Calculated properties

With DFT (PBEsol), we obtain for As1 Au2 Ga1 Se4 (I4̄) a heat of formation of -0.05 eV/atom.